With r2SCAN+U, we obtain for BaMoF$_{5}$ (P2$_{1}$2$_{1}$2$_{1}$, orthorhombic) an electron density-of-states effective mass of 3.0 m_0, an effective density of states at the conduction band edge at 300 K of 1.3e+20 per cm³, a splitting between the lowest CB and the next like-spin CB of 0.00 eV, a separation between the spin-up and spin-down conduction band minima of 0.04 eV, a valence-band hole effective mass of 10 m_0 and a m$_{h}$* (DOS) of 9.8 m_0.
Calculations on Sr2BiIn3O8 (R3m) with DFT-r2SCAN yield an electron density-of-states effective mass of 0.67 m_0, an effective density of states at the conduction band edge at 300 K of 1.4e+19 per cm³, a ΔE to next CB of 0.93 eV, a valence-band hole effective mass of 1.2 m_0, a m$_{h}$* (DOS) of 4.6 m_0 and an effective density of states for holes at T = 300 K of 2.5e+20 per cm³.
Calculations on Hg$_{2}$Cd$_{3}$SeS$_{4}$ (I-4m2, tetragonal) with r2SCAN+rVV10 yield an electron density-of-states effective mass of 0.080 m_0, an effective density of states at the conduction band edge at 300 K of 5.7e+17 per cm³, a ΔE to next CB of 1.96 eV, a valence-band hole effective mass of 0.81 m_0, a m$_{h}$* (DOS) of 1.9 m_0 and an effective density of states for holes at T = 300 K of 6.5e+19 per cm³.
Calculations on CmBN$_{2}$ (R-3c, rhombohedral) with DFT-r2SCAN yield an electron density-of-states effective mass of 2.1 m_0, an effective density of states at the conduction band edge at 300 K of 7.7e+19 per cm³, a splitting between the lowest CB and the next like-spin CB of 0.00 eV, a valence-band hole effective mass of 2.7 m_0, a m$_{h}$* (DOS) of 8.9 m_0 and an effective density of states for holes at T = 300 K of 6.7e+20 per cm³.
With r2SCAN+rVV10, we obtain for C21H40N8O11 (P1) an electron density-of-states effective mass of 14 m_0, an effective density of states at the conduction band edge at 300 K of 1.3e+21 per cm³, a ΔE to next CB of 0.01 eV, a m$_{h}$* (DOS) of 15 m_0, an effective density of states for holes at T = 300 K of 1.4e+21 per cm³ and an E(VB) − E(VB−1) of 0.24 eV.
Calculations on KFeVS$_{3}$ (P2$_{1}$/m, monoclinic) with DFT-r2SCAN yield an electron density-of-states effective mass of 7.6 m_0, an effective density of states at the conduction band edge at 300 K of 5.3e+20 per cm³, a splitting between the lowest CB and the next like-spin CB of 0.00 eV, a valence-band hole effective mass of 2.2 m_0, a m$_{h}$* (DOS) of 3.6 m_0 and an effective density of states for holes at T = 300 K of 1.7e+20 per cm³.
With DFT-r2SCAN, we obtain for SrPa$_{2}$PuO$_{8}$ (I-4m2, tetragonal) an electron density-of-states effective mass of 3.3 m_0, an effective density of states at the conduction band edge at 300 K of 1.5e+20 per cm³, a splitting between the lowest CB and the next like-spin CB of 0.05 eV, a separation between the spin-up and spin-down conduction band minima of 0.75 eV, a valence-band hole effective mass of 2.4 m_0 and a m$_{h}$* (DOS) of 2.7 m_0.
Calculations on CsLiGd2S4 (Cmcm) with r2SCAN+rVV10 yield an electron density-of-states effective mass of 0.83 m_0, an effective density of states at the conduction band edge at 300 K of 1.9e+19 per cm³, a splitting between the lowest CB and the next like-spin CB of 0.00 eV, a valence-band hole effective mass of 1.7 m_0, a m$_{h}$* (DOS) of 3.1 m_0 and an effective density of states for holes at T = 300 K of 1.4e+20 per cm³.
Calculations on Ag$_{3}$TeS$_{3}$I (R3m, rhombohedral) with r2SCAN+rVV10 yield an electron density-of-states effective mass of 0.28 m_0, an effective density of states at the conduction band edge at 300 K of 3.7e+18 per cm³, a ΔE to next CB of 0.46 eV, a valence-band hole effective mass of 4.6 m_0, a m$_{h}$* (DOS) of 11 m_0 and an effective density of states for holes at T = 300 K of 8.6e+20 per cm³.
Calculations on Sr2FeAs2O6 (C2/m) with r2SCAN+U yield an electron density-of-states effective mass of 1.0 m_0, an effective density of states at the conduction band edge at 300 K of 2.6e+19 per cm³, a splitting between the lowest CB and the next like-spin CB of 0.60 eV, a separation between the spin-up and spin-down conduction band minima of 0.39 eV, a valence-band hole effective mass of 15 m_0 and a m$_{h}$* (DOS) of 11 m_0.
Calculations on Li$_{3}$CmTe$_{3}$ (R-3, rhombohedral) with r2SCAN+rVV10 yield an electron density-of-states effective mass of 19 m_0, an effective density of states at the conduction band edge at 300 K of 2.1e+21 per cm³, a splitting between the lowest CB and the next like-spin CB of 0.01 eV, a valence-band hole effective mass of 0.69 m_0, a m$_{h}$* (DOS) of 0.95 m_0 and an effective density of states for holes at T = 300 K of 2.3e+19 per cm³.
With DFT-r2SCAN, we obtain for BaHoIO$_{6}$ (P312, trigonal) an electron density-of-states effective mass of 0.60 m_0, an effective density of states at the conduction band edge at 300 K of 1.2e+19 per cm³ and a ΔE to next CB of 3.77 eV.
Calculations on Mn(CO$_{3}$)$_{2}$ (P2$_{1}$/c, monoclinic) with r2SCAN+U yield an electron density-of-states effective mass of 2.5 m_0, an effective density of states at the conduction band edge at 300 K of 9.7e+19 per cm³, a splitting between the lowest CB and the next like-spin CB of 0.08 eV, a separation between the spin-up and spin-down conduction band minima of 0.72 eV, a valence-band hole effective mass of 3.7 m_0 and a m$_{h}$* (DOS) of 4.1 m_0.
Calculations on C$_{6}$H$_{3}$KN$_{2}$O$_{4}$ (Cc, monoclinic) with r2SCAN+rVV10 yield an electron density-of-states effective mass of 2.9 m_0, an effective density of states at the conduction band edge at 300 K of 1.2e+20 per cm³, a ΔE to next CB of 0.00 eV, a valence-band hole effective mass of 9.8 m_0, a m$_{h}$* (DOS) of 12 m_0 and an effective density of states for holes at T = 300 K of 1e+21 per cm³.
Calculations on NaLiSn$_{2}$Br$_{6}$ (R3, rhombohedral) with r2SCAN+rVV10 yield an electron density-of-states effective mass of 4.6 m_0, an effective density of states at the conduction band edge at 300 K of 2.5e+20 per cm³, a ΔE to next CB of 0.00 eV, a valence-band hole effective mass of 1.1 m_0, a m$_{h}$* (DOS) of 1.1 m_0 and an effective density of states for holes at T = 300 K of 2.9e+19 per cm³.
Calculations on K$_{2}$C$_{2}$O$_{4}$·H$_{2}$O (C2/c, monoclinic) with DFT-r2SCAN yield an electron density-of-states effective mass of 10 m_0, an effective density of states at the conduction band edge at 300 K of 8e+20 per cm³, a ΔE to next CB of 0.08 eV, a valence-band hole effective mass of 15 m_0, a m$_{h}$* (DOS) of 11 m_0 and an effective density of states for holes at T = 300 K of 9.6e+20 per cm³.
Calculations on SrCa$_{2}$AsCl$_{3}$ (P4/mmm, tetragonal) with r2SCAN+rVV10 yield an electron density-of-states effective mass of 1.1 m_0, an effective density of states at the conduction band edge at 300 K of 3.1e+19 per cm³, a ΔE to next CB of 0.00 eV, a valence-band hole effective mass of 0.43 m_0, a m$_{h}$* (DOS) of 0.50 m_0 and an effective density of states for holes at T = 300 K of 9e+18 per cm³.
Calculations on K2PaTe3 (C2/m) with r2SCAN+rVV10 yield an electron density-of-states effective mass of 12 m_0, an effective density of states at the conduction band edge at 300 K of 1.1e+21 per cm³, a splitting between the lowest CB and the next like-spin CB of 0.00 eV, a m$_{h}$* (DOS) of 29 m_0, an effective density of states for holes at T = 300 K of 3.9e+21 per cm³ and an energy separation to the next valence band of the same spin of 0.00 eV.
With r2SCAN+rVV10, we obtain for dashkovaite (C$_{2}$H$_{6}$MgO$_{6}$) an electron density-of-states effective mass of 6.4 m_0, an effective density of states at the conduction band edge at 300 K of 4e+20 per cm³, a ΔE to next CB of 0.00 eV, a valence-band hole effective mass of 7.6 m_0, a m$_{h}$* (DOS) of 12 m_0 and an effective density of states for holes at T = 300 K of 1.1e+21 per cm³.
With DFT-r2SCAN, we obtain for stannite Cu$_{2}$CoSnSe$_{4}$ an electron density-of-states effective mass of 1.4 m_0, an effective density of states at the conduction band edge at 300 K of 4.4e+19 per cm³, a splitting between the lowest CB and the next like-spin CB of 0.42 eV, a valence-band hole effective mass of 0.72 m_0, a m$_{h}$* (DOS) of 0.88 m_0 and an effective density of states for holes at T = 300 K of 2.1e+19 per cm³.
With r2SCAN+U, we obtain for Mn$_{3}$SnO$_{8}$ (R-3m, rhombohedral) an electron density-of-states effective mass of 4.6 m_0, an effective density of states at the conduction band edge at 300 K of 2.5e+20 per cm³, a splitting between the lowest CB and the next like-spin CB of 0.07 eV, a valence-band hole effective mass of 4.8 m_0, a m$_{h}$* (DOS) of 10 m_0 and an effective density of states for holes at T = 300 K of 8.1e+20 per cm³.
Calculations on Sr$_{2}$O(OH)$_{2}$ (P-3m1, trigonal) with r2SCAN+rVV10 yield an electron density-of-states effective mass of 0.48 m_0, an effective density of states at the conduction band edge at 300 K of 8.3e+18 per cm³, a ΔE to next CB of 2.66 eV, a valence-band hole effective mass of 5.2 m_0, a m$_{h}$* (DOS) of 9.0 m_0 and an effective density of states for holes at T = 300 K of 6.8e+20 per cm³.
Calculations on PbTcO$_{4}$Cl (C2/m, monoclinic) with r2SCAN+rVV10 yield an electron density-of-states effective mass of 3.9 m_0, an effective density of states at the conduction band edge at 300 K of 1.9e+20 per cm³, a ΔE to next CB of 0.15 eV, a valence-band hole effective mass of 2.8 m_0, a m$_{h}$* (DOS) of 4.1 m_0 and an effective density of states for holes at T = 300 K of 2.1e+20 per cm³.
With r2SCAN+U, we obtain for MgV$_{2}$O$_{4}$ (P-1, triclinic) an electron density-of-states effective mass of 3.4 m_0, an effective density of states at the conduction band edge at 300 K of 1.6e+20 per cm³, a splitting between the lowest CB and the next like-spin CB of 0.56 eV, a valence-band hole effective mass of 4.4 m_0, a m$_{h}$* (DOS) of 7.6 m_0 and an effective density of states for holes at T = 300 K of 5.2e+20 per cm³.